BaSc2Si3O10 (P21/m), at 300 K / DFT (r2SCAN) / 50% quantile of the κL-weighted phonon frequency distribution 57 cm^-1 / 90% quantile of the κL-weighted phonon frequency distribution 256 cm^-1
Y3AgO6 (P-1), at 300 kelvin / DFT (r2SCAN) / 50% quantile of the κL-weighted phonon frequency distribution 59 cm^-1 / 90% quantile of the κL-weighted phonon frequency distribution 184 cm^-1
matlockite-type TbOCl, at 300 kelvin / DFT (r2SCAN) / 50% quantile of the κL-weighted phonon frequency distribution 83 cm^-1 / 90% quantile of the κL-weighted phonon frequency distribution 427 cm^-1
La2MnCuAs2O2 (P-4m2), at 300 kelvin / DFT (r2SCAN) / 50% quantile of the κL-weighted phonon frequency distribution 59 cm^-1 / 90% quantile of the κL-weighted phonon frequency distribution 334 cm^-1
Sr2InAlO5 (Cmc2_1), at 600 kelvin / DFT (r2SCAN) / 50% quantile of the κL-weighted phonon frequency distribution 69 cm^-1 / 90% quantile of the κL-weighted phonon frequency distribution 324 cm^-1
La3Bi5O12 (I-43m), at 600 K / DFT (r2SCAN) / 50% quantile of the κL-weighted phonon frequency distribution 26 cm^-1 / 90% quantile of the κL-weighted phonon frequency distribution 77 cm^-1
ZnCoPdO4 (Imma), at 300 K / r²SCAN+U / 50% quantile of the κL-weighted phonon frequency distribution 63 cm^-1 / 90% quantile of the κL-weighted phonon frequency distribution 173 cm^-1
Ba3WO6 (R-3), at 300 K / DFT (r2SCAN) / 50% quantile of the κL-weighted phonon frequency distribution 35 cm^-1 / 90% quantile of the κL-weighted phonon frequency distribution 103 cm^-1
AlP (P4_2/mnm), at 300 kelvin / DFT (r2SCAN) / 50% quantile of the κL-weighted phonon frequency distribution 99 cm^-1 / 90% quantile of the κL-weighted phonon frequency distribution 197 cm^-1
LiMg2ReN4 (Pmn2_1), at 600 kelvin / DFT (r2SCAN) / 50% quantile of the κL-weighted phonon frequency distribution 72 cm^-1 / 90% quantile of the κL-weighted phonon frequency distribution 211 cm^-1
SrCrVO5 (C2/c), at 300 kelvin / r²SCAN+U / 50% quantile of the κL-weighted phonon frequency distribution 70 cm^-1 / 90% quantile of the κL-weighted phonon frequency distribution 280 cm^-1
CaZr(AsO4)2 (I-4m2), at 600 kelvin / DFT (r2SCAN) / 50% quantile of the κL-weighted phonon frequency distribution 81 cm^-1 / 90% quantile of the κL-weighted phonon frequency distribution 207 cm^-1
CdGa4As4S (R3m), at 300 kelvin / DFT (r2SCAN) / 50% quantile of the κL-weighted phonon frequency distribution 55 cm^-1 / 90% quantile of the κL-weighted phonon frequency distribution 120 cm^-1
Tb3Cu3Sb4 (I-43d), at 600 kelvin / DFT (r2SCAN) / 50% quantile of the κL-weighted phonon frequency distribution 37 cm^-1 / 90% quantile of the κL-weighted phonon frequency distribution 111 cm^-1
MnCu3 (Pm-3m), at 600 K / DFT (r2SCAN) / 50% quantile of the κL-weighted phonon frequency distribution 95 cm^-1 / 90% quantile of the κL-weighted phonon frequency distribution 165 cm^-1
high-temperature Ba3Y(BO3)3, at 300 kelvin / DFT (r2SCAN) / 50% quantile of the κL-weighted phonon frequency distribution 46 cm^-1 / 90% quantile of the κL-weighted phonon frequency distribution 122 cm^-1